- rhombohedral AmRa2SbO6 (R-3m, rhombohedral): r²SCAN effective density of states for holes at T = 300 K 2.2e+20 cm⁻³, E(VB) − E(VB−1) in the spin channel of the valence-band maximum 0.00 eV, depth of the opposite-spin valence-band top below the VBM 2.35 eV